Calculated properties

GaO6Sc3 (space group R-3) by r2SCAN → heat capacity per unit mass at 300 K 0.634 J g⁻¹ K⁻¹
C16H4N2S2F6 (space group P-1) by r2SCAN+rVV10 shifted to the HSE06 gap → calculated onset–gap separation (E_onset − E_gap) 0.05 eV, E_onset (direct absorption, α = 10/μm) 3.00 eV, α_dir(589 nm) 0.00 per μm